Computed values

- AlS (P63/mmc): optPBE-vdW unit cell volume 180.4 Å³, number of atoms in the cell 8
- trigonal YAlN$_{2}$ (P3m1): LDA cell volume (Z = 1) 55.10 Å³, volume per atom 13.77 Å³
- Nb6CN5 (P-6m2): r²SCAN+SOC conventional cell volume (Z = 1) 131.5 Å³
- trigonal C$_{5}$Si$_{3}$ (P3m1): PET-OMAD-S (machine-learned potential) conventional cell volume 72.21 Å³, number of atoms in the cell 8
- Zn2GeSiP4 (I-4): r2SCAN volume of the unit cell 309.8 Å³, number of formula units Z 2, volume per atom 19.36 Å³
- hexagonal In$_{2}$Bi (P6$_{3}$/mmc): PET-OMAD-S (machine-learned potential) conventional cell volume 167.6 Å³, number of formula units Z 2
- orthorhombic AuCuIn$_{8}$ (C222): PET-OMAD-S (machine-learned potential) volume of the unit cell 466.3 Å³, number of atoms in the cell 20, volume per atom 23.31 Å³
- Rb2TeI6 (Fm-3m): HSE06 cell volume V 1656 Å³, number of atoms in the cell 36
- monoclinic Cs$_{18}$Br$_{19}$ (P2/m): r²SCAN+rVV10 cell volume V 3068 Å³, number of formula units Z 2
- monoclinic Hf$_{7}$ZrFe$_{2}$Ni$_{2}$As$_{4}$ (Cm): PBEsol cell volume (32 atoms) 538.2 Å³
- MoCr5Al2 (P-4m2): MACE-MPA-0 (machine-learned potential) unit-cell volume (Z = 1) 102.9 Å³
- rhombohedral InAsS$_{2}$ (R$\bar{3}$m): MACE-MPA-0 (machine-learned potential) unit-cell volume (hexagonal axes) 289.1 Å³, number of atoms in the cell 12
- orthorhombic Sc$_{2}$Zn$_{5}$Hg (Amm2): PBEsol volume of the unit cell 266.9 Å³, number of formula units Z 2
- triclinic CuAgGa$_{2}$Se$_{2}$Te$_{2}$ (P1): r2SCAN unit cell volume (8 atoms) 208.3 Å³
- Fe3Al (Fm-3m): r2SCAN volume of the unit cell (Z = 4) 193.0 Å³
- rhombohedral KLi$_{6}$BiO$_{6}$ (R$\bar{3}$m): PBE conventional cell volume (hexagonal axes, Z = 3) 463.6 Å³